hexagonal Fe6Si2B in P-62m, hexagonal by DFT-r2SCAN → r2SCAN saturation magnetization μ_0M_s 1.61 T